According to hybrid DFT (HSE06), Ta2WMo5 (I4/mmm) has a bulk modulus of 275 GPa.